Simulation summary

r²SCAN run on HfRu contact to CdSe(0001) finished: interfacial energy = 0.32 J/m2
r²SCAN run on Co2 Cr1 Ni1 [P4/mmm] finished: spontaneous magnetization = 0.032 T, spin polarization P at the Fermi energy = 90 %
r²SCAN run on Ni3 Pt1 V2 [P4/mmm] finished: average volume per atom = 12 Å3/atom
r2SCAN+rVV10 shifted to the HSE06 gap run on C12H11N3O3 [P-1] finished: direct absorption edge (α = 1 μm⁻¹) = 3.59 eV, computed absorption edge offset above Eg = 0.09 eV, direct absorption edge (α = 10 μm⁻¹) = 3.65 eV, α_direct at λ = 589 nm = 0.00 per μm, η_max of an ideal 0.5 μm thick solar cell (direct transitions only) = 0.9 %
r2SCAN+rVV10 with HSE06 band edges run on F-43m ZnTe(110)/F-43m AlSb(110) heterojunction finished: Ev(ZnTe) - Ev(AlSb) = -0.38 eV, Ec(ZnTe) - Ec(AlSb) = 0.10 eV
r2SCAN+D3(BJ)+SOC run on Al1 Pt1 Y2 [P4/mmm], (110) surface, 10.0 Å thick layer finished: surface energy σ = 1.4 J/m2
r2SCAN+rVV10 run on Se5 Te2 Tl4 [Cm] finished: E_coh = 2.77 eV atom⁻¹, crystallographic density Dx = 7.06 g/cm³, ΔHf (incl. SOC) = -0.182 eV atom⁻¹
r2SCAN shifted to the HSE06 gap run on Na2Cr2O7·2H2O [P21] finished: direct absorption edge (α = 1 μm⁻¹) = 4.32 eV, computed absorption edge offset above Eg = 0.02 eV, direct absorption edge (α = 10 μm⁻¹) = 4.43 eV, α_direct at λ = 589 nm = 0.00 per μm, η_max of an ideal 0.5 μm thick solar cell (direct transitions only) = 0.0 %
r²SCAN run on Nd3 Ni2 Sn7 [Cmmm] finished: density of states at the Fermi energy including spin-orbit interaction = 0.29 per eV per atom
r²SCAN run on Sc7Hf2 [P-31m] finished: elastic shear modulus = 23.4 GPa, Young's modulus E = 62.4 GPa, ν = 0.33, crystallographic density Dx = 5.13 g/cm³, modulus of hydrostatic compression = 61.4 GPa, universal anisotropy index A^U = 1.8
r²SCAN run on Al1 Au3 [Pmmn] finished: bare plasma frequency ωpl = 7.53 eV, √⟨v_F²⟩ = 11.8 ×10⁵ m/s, figure of merit ρ0λ = 10.7 ×10⁻¹⁶ Ω m², lowest plasma frequency ωp = 6.54 eV, highest plasma frequency ωp in any direction = 8.55 eV, ρ0λ along the best axis = 8.71 ×10⁻¹⁶ Ω m²
r2SCAN+rVV10 run on Bi3 In1 Pd4 Sr2 [P-4m2] finished: interband imaginary permittivity ε″ at 3 eV = 7.6, interband imaginary permittivity ε″ at 5 eV = 6.8
r2SCAN+U run on Ge1 In1 O6 W1 [P42nm], evaluated at temperature T = 300 K finished: lattice heat conductivity = 15 W m-1 K-1, monoisotopic lattice thermal conductivity = 15 W m-1 K-1, lattice thermal conductivity at a crystallite size of 100 nm = 8.7 W m-1 K-1, phononic thermal diffusivity = 5.4 mm²/s, heat capacity at constant volume (Cv) = 2.76 MJ/(m³ K), Cv-weighted anharmonic phonon linewidth as % of frequency = 1.4
r2SCAN shifted to the HSE06 gap run on As1 P1 Si1 Zn1 [I212121] finished: computed absorption edge offset above Eg = 0.92 eV, direct absorption edge (α = 10 μm⁻¹) = 3.09 eV, α_direct at λ = 589 nm = 0.025 per μm, η_max of an ideal 0.5 μm thick solar cell (direct transitions only) = 5.9 %
PBEsol with spin–orbit coupling run on Cu3Au-type PtCu3 finished: intraband plasma frequency Ωp = 6.3 eV, Fermi-surface rms of the electron group velocity = 0.58 ×10⁶ m/s, electron–phonon coupling-weighted log-average phonon energy ħω_log = 14 meV, ħω̄_2 = 18 meV, electron-phonon coupling constant λ times mean square phonon energy = 54 meV², λ-weighted median phonon energy = 14 meV
r2SCAN+U run on In1 Mg2 Mo1 O6 [P1], evaluated at temperature T = 300 K finished: 50% thermal conductivity accumulation frequency = 63 cm⁻¹, 90% thermal conductivity accumulation frequency = 151 cm⁻¹
r²SCAN run on Al2 Ru3 Ta1 [P4/mmm], (110) surface, 6.5 Å thick layer (remark: doubtful) finished: electronic density of states near the Fermi level (within about 0.2 eV) = 0.868 states/eV per atom
r²SCAN run on Ca1 La5 Pt6 [Immm] finished: reflectance at 450 nm = 45 %, reflectance at 550 nm = 48 %, reflectance at 633 nm = 49 %, reflectance at 650 nm = 48 %
r²SCAN run on As1 H2 Pu1 Ru1 [Cmcm] finished: avg. Bader vol. (Pu) = 18.5 Å³, avg. Bader vol. (Ru) = 15.4 Å³, avg. Bader vol. (As) = 18.7 Å³, avg. Bader vol. (H) = 4.8 Å³
r2SCAN+rVV10 run on C7H9CuNO7P2 [P-1] finished: Cu–O nearest-neighbor distance = 1.93 Å
r2SCAN+rVV10 run on Ba5Te4Se [Immm] finished: phonon contribution to the Helmholtz free energy (T = 50 K) = 14 meV per atom, phonon contribution to the Helmholtz free energy (T = 100 K) = 5 meV per atom, phonon contribution to the Helmholtz free energy (T = 200 K) = -28 meV per atom, phonon contribution to the Helmholtz free energy (T = 298 K) = -73 meV per atom, phonon contribution to the Helmholtz free energy (T = 600 K) = -256 meV per atom, phonon contribution to the Helmholtz free energy (T = 1000 K) = -560 meV per atom
r²SCAN run on ordered Cs0.5Li0.5I [P4/nmm], [001] axis strained uniaxially by +1.5% finished: length of lattice vector a = 5.615 Å, unit cell dimension c = 10.81 Å, crystallographic density Dx = 3.835 g/cm³, average nearest-neighbour interatomic distance = 3.091 Å, smallest first-neighbour distance of lithium = 2.735 Å, d_max from Li to its first coordination shell = 2.962 Å
r²SCAN run on Ca1 Ga4 Pd1 [Cmcm] (remark: metallic, and in good metals electrons carry most of the heat) finished: B/G ratio = 2.01, longitudinal sound velocity = 4.41 km/s, transverse speed of sound = 2.41 km/s, average sound velocity = 2.69 km/s, T_Debye = 303 K, minimum lattice thermal conductivity = 0.74 W m-1 K-1
HSE run on zinc telluride [F-43m], substitutional P on the Te site neighboring substitutional P on the Te site finished: complex binding energy (P(Te)^1- + P(Te)^1- + 3 h⁺ → (P(Te)–P(Te))^1+, energy cost of separating the pair) = 0.29 eV, complex binding energy (P(Te)^1- + P(Te)^1- + 2 h⁺ → (P(Te)–P(Te))^0, energy cost of separating the pair) = 0.11 eV, complex binding energy (P(Te)^1- + P(Te)^1- → (P(Te)–P(Te))^2-, energy cost of separating the pair) = -0.36 eV